Simulation summary

Compound & Symmetry & Theory & Incompressibility [GPa] \\
\hline
Ca3Rh2Si4 & C2/m, no. 12 & DFT-r2SCAN & 79 \\
V5O12 & P1, no. 1 & r2SCAN+U & 88 \\
BaGe2O5 & Cmce, no. 64 & DFT-r2SCAN & 113 \\
MgTiIrIn & P4mm, no. 99 & DFT-r2SCAN & 97 \\
NaVOCl4 & C2 & r2SCAN+D3(BJ) & 18 \\
Zr5Rh & C2/m, no. 12 & DFT-r2SCAN & 102 \\
Li3Pt6Al & Cmmm, no. 65 & DFT-r2SCAN & 167 \\
La2MnGe3 & Pmm2, no. 25 & DFT-r2SCAN & 71 \\
AlNiP & I4/mmm & PET-OMat-S (machine-learned potential) & 121 \\
NH4La(C2O4)2 & P21/c, no. 14 & r2SCAN+rVV10 & 37 \\
Ti2VMn2C2 & I4/mmm & DFT-r2SCAN & 144 \\
ScNi4P2 & P42/mnm, no. 136 & DFT-r2SCAN & 194 \\